Computed values

compound & space group & case & method & remark & result \\
\hline
face-centered cubic Ag (111) on cubic Cs2SnCl6 (111) & - & - & r²SCAN+rVV10 & - & shortest interatomic distance across the interface 3.00 Å; interface dipole Δ 0.546 eV \\
vanadium gallium germanide (V6GaGe) & Pm-3 & - & r²SCAN with spin–orbit coupling & - & orbital magnetic moment of vanadium with spins along the b axis -0.011 μB; V orbital moment for magnetization along the c axis -0.011 μB \\
Rb2HgSnSe4 & I-42m & - & HLE16 & - & me* 0.72 m₀ \\
YMgCu4 intermetallic & F-43m & - & r²SCAN & - & density of states at the Fermi energy 0.39 per eV per atom \\
RhPdPt2 intermetallic & P4/mmm & - & r²SCAN & - & magnetic moment per atom 0.54 μ_B/atom \\
CaMn2AsO4 & C2 & - & r²SCAN+U & - & volume per atom 13.5 A^3/atom \\
K2TlGaCl4 & P2/m & - & r²SCAN+rVV10 & - & valence-band hole effective mass at an angle of 2° to a 4.0 m₀; effective mass of holes in the b direction 6.7 m₀; m* of holes at 2° from the normal to (001) 15 m₀ \\
Mn2NiPtSb2 & R3m & 121Sb Mössbauer spectrum & r²SCAN & - & mean IS (vs. InSb) 1.69 mm/s \\
Ru3Co2 intermetallic & I4/mmm & uniaxial strain ε = -2.4% along [001] & LDA & - & electronic DOS in a window of about ±0.2 eV centered on the Fermi energy 1.292 states/eV per atom; spin polarization near EF -8.68 %; largest local magnetic moment (spin contribution) 1.000 μB; magnetocrystalline anisotropy energy (MAE, easy axis positive) -0.045 meV atom⁻¹; MCA energy density (+ easy axis, − easy plane) -0.617 MJ/m³; orbital part of the moment on the most strongly magnetic element 0.042 μB \\
Ge2SSe & Pmc21 & - & HSE06 with spin–orbit coupling & - & relaxation-time-normalized electrical conductivity of the undoped crystal parallel to the a axis at 900 K 0.00098 ×10¹⁸ per Ω m s; intrinsic σ/τ along b at 900 K 0.0010 ×10¹⁸ per Ω m s; undoped electrical conductivity over relaxation time along the c axis at 900 K 0.0018 ×10¹⁸ per Ω m s \\
cubic LaRh2 (111) on rhombohedral Bi2Se3 (0001) & - & - & r²SCAN+rVV10 & this method failed a lab check: work of separation & ideal work of separation 1.94 J/m² \\
platinum digermanide & Fm-3m & wavelength: 830, thickness: 10 & r²SCAN, for the best-conducting or the mean polarisation & above a zero of ε1 at 1.79 eV that is too damped to count & lowest plasmon energy (best-conducting or mean polarization) 18.65 eV \\
Fr2Na2IrO4 & C2/m & - & r²SCAN & - & energy above the ground-state hull 6 meV atom⁻¹; volumetric mass density 7.25 g/cm3; ΔHf (incl. SOC) -1.346 eV/atom \\
manganese gallium chromium selenide (Mn2GaCr3Se8) & R-3m & evaluated at temperature T = 300 K & r²SCAN & - & phonon frequency below which 50% of the heat is carried 41 cm-1; phonon frequency below which 90% of the heat is carried 108 cm-1 \\
AgZn intermetallic & Cmcm & - & r²SCAN & - & average Bader charge of Ag -0.19 e; average Bader charge of Zn 0.19 e \\
cesium actinium molybdenum oxide (CsAcMo2O8) & P-3m1 & - & r²SCAN & - & cv at 298 K 0.344 J/(g K) \\
4H-carborundum & P63mc & (V_C–Ti_Si) defect complex & r²SCAN & - & lowest energy found at a separation of 3.61 Å relative to the nearest-neighbor pair (charge state 0) 2.12 eV \\
Al4AsSb3 & R-3m & - & r²SCAN & - & min. optical phonon freq. at Γ (imag. as negative) 57.67 cm-1 \\
YNbPt2Sn2 & Pmn21 & electrons & HSE06 with spin–orbit coupling & - & Seebeck coefficient S at T = 600 K and doping concentration 1e+18 cm⁻³ -634 μV K⁻¹; Seebeck coefficient S at T = 600 K and doping concentration 1e+19 cm⁻³ -437 μV K⁻¹; Seebeck coefficient S at T = 600 K and doping concentration 1e+20 cm⁻³ -248 μV K⁻¹; Seebeck coefficient S at T = 600 K and doping concentration 1e+21 cm⁻³ -103 μV K⁻¹ \\
rubidium lead chromium oxide (Rb2PbCr2O8) & R-3m & positive charge carriers (holes) & r²SCAN with spin–orbit coupling & The holes are so heavy that they may hop rather than move in bands, which the calculation assumes & Seebeck coefficient S at T = 300 K and doping concentration 1e+18 cm⁻³ 774 μV K⁻¹; Seebeck coefficient S at T = 300 K and doping concentration 1e+19 cm⁻³ 576 μV K⁻¹; Seebeck coefficient S at T = 300 K and doping concentration 1e+20 cm⁻³ 377 μV K⁻¹; Seebeck coefficient S at T = 300 K and doping concentration 1e+21 cm⁻³ 178 μV K⁻¹ \\
potassium hexafluorotantalate(V) & P42/mcm & in the unit cell of AgTaF6 & G0W0+BSE & - & lowest direct exciton binding energy 3.999 eV; first bright exciton energy EX 8.089 eV; refractive index n at 589 nm with electron-hole interaction 1.444 \\
VWMo4 intermetallic & Cmmm & - & r²SCAN & - & electric field gradient Vzz at V -0.36 ×10²¹ V/m²; η of the EFG at V 0.38; modulus of the vanadium nuclear quadrupole coupling e²Qq/h 0.455 MHz; highest V NQR frequency 0.096 MHz; electric field gradient Vzz at W -0.90 ×10²¹ V/m²; η of the EFG at W 0.71 \\
TiTaZn4 intermetallic & Pmmm & - & r²SCAN & - & formation energy from the elements -0.12 eV/atom \\
Lu4AsP3 & Pm-3m & - & HSE12s & - & calculated energy gap 0.00 eV \\